Within r2SCAN+rVV10, ZrTiS4 (C2/m) is found to have a layer thickness z_max − z_min from atomic coordinates of 2.89 angstrom, a relaxation strain of the exfoliated layer of 0.0 %, an interlayer d-spacing of the bulk of 5.80 angstrom and a d_min (interlayer, atom to atom) of 3.53 angstrom. Within PBEsol+DMFT, a Zn-for-Ge substitution in cubic Fe3Ge (Fm-3m) (1-in-8 replacement) is found to have a largest persistent d-electron local moment in the paramagnet of 2.324 Bohr magnetons and a maximum short-time (τ = 0) d-shell moment of 2.592 Bohr magnetons. Ag(111)/quartz-type SiO2(0001) was studied in r2SCAN+rVV10, where its interfacial distance equals 3.10 angstrom. Within r²SCAN, triclinic GaVO4 (gallium vanadate) (P-1) is found to have an average volume per atom of 12.5 A^3/atom. monoclinic LaMnSe3 (P2_1/c) was studied in r2SCAN+rVV10, where its ΔE to next VB (same spin) equals 0.07 eV. Within r²SCAN, monoclinic NaScSiS4 (P2_1/m) is found to have an average QTAIM charge of Na of 0.89 e, an average QTAIM charge of Sc of 1.89 e, an average QTAIM charge of Si of 2.73 e and an average QTAIM charge of S of -1.38 e. BaPdH2 (R-3m) was studied in M06-2X, where its computed lowest direct band-gap energy E_dir equals 3.441 eV. tetragonal VRh2Ir (P4/mmm) was studied in LAK, where its average volume per atom equals 14.1 A^3/atom. Within r²SCAN, scheelite-type lithium yttrium molybdate (I-4) is found to have a computed bandgap energy of 3.56 eV. rock-salt LiI(110) on an orthorhombic CsS(011) substrate, coincidence cell 3 was studied in r2SCAN+rVV10 with HSE06 band edges, where its valence band offset (LiI relative to CsS) equals -2.52 eV and its conduction band offset (LiI relative to CsS) equals -0.257 eV. orthorhombic NaGaTe3 (Pnma) was studied in HSE, where its computed direct band gap equals 1.77 eV. orthorhombic V13Ga3 (Amm2) was studied in r²SCAN, where its electron occupation of the 3d subshell per vanadium atom equals 3.9, its normalized first moment of the occupied V 3d projected density of states about EF equals -1.67 eV, its electron occupation of the 4s subshell per gallium atom equals 1.2, its normalized first moment of the occupied Ga 4s projected density of states about EF equals -7.24 eV, its electron occupation of the 4p subshell per gallium atom equals 2.8 and its normalized first moment of the occupied Ga 4p projected density of states about EF equals -2.93 eV. Within r²SCAN, CaHf2Zn9 (R-3m) is found to have a Hf magnetic moment of 0.39 Bohr magnetons. A two-dimensional (2D) nanosheet of monoclinic Hf2ZrS4Se2 (C2) (2L) was studied in r2SCAN+D3(BJ), where its surface electron affinity χ equals 5.14 eV. Within r²SCAN, tetragonal Ta2Ge (I4/mcm) is found to have a ρ(300 K) of 57.0 micro-ohm cm. In experiments on Ta2Ge (phase not stated), the resistivity is 330 μΩ cm (298 K). Ti3FeRh2 (Cmmm) was studied in r²SCAN, where its average interband contribution to Im(ε) in the 800–2500 nm range equals 34. Within r2SCAN+U shifted to the HSE06 gap, monoclinic BaUMoO6 (C2/c) is found to have a n(0) of 2.11, a high-frequency dielectric constant of 4.44, a RI at 589 nm of 2.27, a birefringence Δn at long wavelengths of 0.275, a birefringence at 589 nm of 0.468 and a lowest photon energy with direct absorption coefficient α_dir ≥ 1 μm⁻¹ of 2.01 eV. Within r²SCAN, a random solid solution of Nb0.5V0.5As2 (C2/m) is found to have an E_form of -0.50 eV/atom. Ti on the Al site in monoclinic Al4TiO8 (C2/m) (crystallographic site 4i, (x, y, z) = (0.24, 0, 0.63)) was studied in r2SCAN with HSE06 band edges (remark: further charges may be stable; Its formation energy is below zero at every Fermi level, so either the crystal takes up this defect in bulk, or a competing phase that would limit it isn't listed), where its number of unpaired electrons per defect of charge +1 equals 0.00 and its number of unpaired electrons per defect of charge 0 equals 1. cubic Fe3Mo (Pm-3n) (constrained to the CrFe3 lattice) was studied in r²SCAN (remark: doubtful), where its c44 equals 65.00 GPa, its maximum spin magnetic moment on a single atom equals 2.386 Bohr magnetons, its isotropic Poisson ratio (VRH) equals 0.316, its longitudinal sound velocity vl (polycrystalline) equals 6.492 km s⁻¹, its polycrystalline shear wave velocity equals 3.369 km s⁻¹ and its elastic Debye temperature θD equals 488.2 K. monoclinic Tl2PuI4Br2 (C2/m) was studied in r2SCAN+rVV10, where its magnetic moment per atom equals 0.44 μB per atom. Within r²SCAN, beta-zirconium oxide phosphate is found to have a hole polaron coupling constant α of 5.9 and an electron polaron coupling constant α of 4.7. Within r2SCAN with HSE06 band edges, interstitial H in Ag3NSeO3 (R3c) (in equilibrium with the phases into which the crystal would decompose) (remark: further charges may be stable) is found to have a defect formation energy ΔHD,q (q = +1, EF = EV) of 0.03 eV and a defect formation energy ΔHD,q (q = -1, EF = EV) of 4.41 eV. Within r2SCAN+D3(BJ)-ATM, monoclinic ZnCd2C3N6 (C2/m) (+2% biaxial strain parallel to (010), zero out-of-plane strain) is found to have a static k value of 17.7.